Calculated properties

[GLLB-SC] HgZn₂Te₃ (space group #44): mean electron effective mass = 0.05 m_e
[r²SCAN+rVV10] C₇H₉NOS (space group #14): energy above hull = 191 meV/atom, cohesive energy = 4.65 eV/atom, density = 1.42 g/cm³
[PBEsol] RbSnAs (space group #156) (remark: without LO-TO splitting): highest zone-center phonon frequency = 208 cm-1
[r2SCAN] TiBeSi (space group #194): mean energy of a set of vacancies = 1.45 eV